Computed values

NaYbSe2 in P6_3/mmc
functional: DFT-r2SCAN
unit cell volume (8 atoms): 199.9 Å³
volume per atom: 24.99 Å³

AcCrO3 in Pm-3m
functional: DFT-PBEsol
unit cell volume (5 atoms): 59.05 Å³

Ru2NiCuAl4 in Pmmm
functional: DFT-PBEsol
unit cell volume (Z = 1): 102.3 Å³

Tm4IrHg2Cd in P4/mmm
functional: DFT-r2SCAN
unit cell volume (8 atoms): 181.2 Å³

Y2TiZnAs2O2 in P-4m2
functional: DFT-r2SCAN
unit cell volume (8 atoms): 137.9 Å³

Hf4ReRh2Ir in P4/mmm
functional: DFT-r2SCAN
unit cell volume: 137.8 Å³
number of formula units Z: 1

Sr2NbTiO6 in P4/mmm
functional: DFT-r2SCAN
unit cell volume: 126.0 Å³
number of atoms in the cell: 10

TaVSi4 in C222
functional: PET-OMat-S (machine-learned potential)
unit cell volume: 497.4 Å³
number of atoms in the cell: 36